Calculated properties

Task: estimate the PBEsol result for trigonal Sn2GeSe3 (P3m1) (+0.8% biaxial strain in the (11-20) plane).
Answer: strain along the (11-20) plane normal -0.470 %